- hexagonal Ni$_3$Sn: r²SCAN, harmonic, at constant volume harmonic heat capacity C$_V$ at 298 K (r2SCAN) 93.6 J/(mol K); vs experiment: heat capacity 23.84 cal/(mol K) (300 K)
- PbTiO$_3$ [#148]: r²SCAN+rVV10, harmonic, at constant volume harmonic heat capacity C$_V$ at 298 K (r2SCAN) 98.5 J/(mol K); vs experiment: PbTiO3 (P4mm): heat capacity 104.4 J/(mol K) (298 K)
- LuAl$_{23}$B$_{48}$ [#166], element: Lu: r²SCAN, harmonic, at constant volume harmonic heat capacity C$_V$ at 298 K (r2SCAN) 1138 J/(mol K)
- Li$_4$Al$_2$Ti$_5$Nb$_4$O$_{25}$ [#1]: r²SCAN, harmonic, at constant volume harmonic heat capacity C$_V$ at 298 K (r2SCAN) 720 J/(mol K)
- pyrochlore Y$_2$Hf$_2$O$_7$: r²SCAN, harmonic, at constant volume harmonic heat capacity C$_V$ at 298 K (r2SCAN) 218 J/(mol K)
- AgZn$_3$AuO$_5$ [#8]: r²SCAN, harmonic, at constant volume harmonic heat capacity C$_V$ at 298 K (r2SCAN) 200 J/(mol K)
- Ca$_5$Pd$_7$O$_{12}$ [#51]: r²SCAN, harmonic, at constant volume harmonic heat capacity C$_V$ at 298 K (r2SCAN) 485 J/(mol K)
- In3AlN4 [Cm]: r²SCAN, harmonic, at constant volume harmonic heat capacity C$_V$ at 298 K (r2SCAN) 148.0 J/(mol K)
- Ba$_2$Nb$_2$O$_7$ [#36]: r²SCAN+rVV10, harmonic, at constant volume harmonic heat capacity C$_V$ at 298 K (r2SCAN) 218 J/(mol K)
- WOs$_3$ [#194]: r²SCAN, harmonic, at constant volume harmonic heat capacity C$_V$ at 298 K (r2SCAN) 95.2 J/(mol K)
- Ni$_{19}$Ge$_{12}$ [#5]: r²SCAN, harmonic, at constant volume harmonic heat capacity C$_V$ at 298 K (r2SCAN) 719 J/(mol K)
- MgZn$_2$S$_3$ [#36]: r²SCAN, harmonic, at constant volume harmonic heat capacity C$_V$ at 298 K (r2SCAN) 133.8 J/(mol K)
- β-Si3N4 [P63/m]: r²SCAN, harmonic, at constant volume harmonic heat capacity C$_V$ at 298 K (r2SCAN) 91.0 J/(mol K); vs experiment: heat capacity 98 J/(mol K) (ceramic, hot-pressed, Si3N4 > 95%)
- BeSc2Te4 [Pnma]: r²SCAN+rVV10, harmonic, at constant volume harmonic heat capacity C$_V$ at 298 K (r2SCAN) 162.4 J/(mol K)
- SiO2 [R32], element: O: r²SCAN, harmonic, at constant volume harmonic heat capacity C$_V$ at 298 K (r2SCAN) 43.8 J/(mol K); vs experiment: SiO2 (tridymite): heat capacity 44.4 J/(mol K) (298 K)
- LuAgTe2 [P3m1]: r²SCAN, harmonic, at constant volume harmonic heat capacity C$_V$ at 298 K (r2SCAN) 98.0 J/(mol K)
- LiAsN$_2$ [#122]: r²SCAN, harmonic, at constant volume harmonic heat capacity C$_V$ at 298 K (r2SCAN) 66.4 J/(mol K)
- AlB2-type TaB$_2$ [#191]: r²SCAN, harmonic, at constant volume harmonic heat capacity C$_V$ at 298 K (r2SCAN) 49.2 J/(mol K); vs experiment: heat capacity 48.12 J/(mol K) (AlB2 type)
- La$_5$SbTe$_4$ [#166], element: Te: r²SCAN+rVV10, harmonic, at constant volume harmonic heat capacity C$_V$ at 298 K (r2SCAN) 244 J/(mol K)
- ZnAl$_2$GeN$_4$ [#31]: r²SCAN, harmonic, at constant volume harmonic heat capacity C$_V$ at 298 K (r2SCAN) 129.6 J/(mol K)
- Ca$_7$SnGe$_{16}$O$_{40}$ [#5]: r²SCAN, harmonic, at constant volume harmonic heat capacity C$_V$ at 298 K (r2SCAN) 1165 J/(mol K)
- Na3Au2Sn [Fmm2]: r²SCAN, harmonic, at constant volume harmonic heat capacity C$_V$ at 298 K (r2SCAN) 145.2 J/(mol K)
- Zr$_6$C$_5$ [#12], element: C: r²SCAN, harmonic, at constant volume harmonic heat capacity C$_V$ at 298 K (r2SCAN) 212 J/(mol K)
- Y2Si [Cmcm]: r²SCAN, harmonic, at constant volume harmonic heat capacity C$_V$ at 298 K (r2SCAN) 70.5 J/(mol K)
- PrMoN$_2$ [#62]: r²SCAN, harmonic, at constant volume harmonic heat capacity C$_V$ at 298 K (r2SCAN) 79.2 J/(mol K)
- NaN$_3$ [#140]: r²SCAN, harmonic, at constant volume harmonic heat capacity C$_V$ at 298 K (r2SCAN) 70.8 J/(mol K); vs experiment: NaN3 (R-3m): heat capacity 19.1 cal/(mol K) (273 to 373 K, mean over the temperature range)
- Nb$_7$B$_4$C$_4$ [#71]: r²SCAN, harmonic, at constant volume harmonic heat capacity C$_V$ at 298 K (r2SCAN) 266 J/(mol K)
- B20 RuGe [#198]: r²SCAN, harmonic, at constant volume harmonic heat capacity C$_V$ at 298 K (r2SCAN) 46.2 J/(mol K)
- Cd$_3$InAlO$_6$ [#160]: r²SCAN, harmonic, at constant volume harmonic heat capacity C$_V$ at 298 K (r2SCAN) 219 J/(mol K)
- BaPd$_2$In$_3$ [#63], element: In: r²SCAN, harmonic, at constant volume harmonic heat capacity C$_V$ at 298 K (r2SCAN) 145.8 J/(mol K)
- CsCl-type NaF: r²SCAN, harmonic, at constant volume harmonic heat capacity C$_V$ at 298 K (r2SCAN) 45.4 J/(mol K); vs experiment: NaF (Fm-3m): heat capacity 46.8 J/(mol K) (298 K)
- SrAu3Ga4 [P4/mmm]: r²SCAN, harmonic, at constant volume harmonic heat capacity C$_V$ at 298 K (r2SCAN) 194.4 J/(mol K)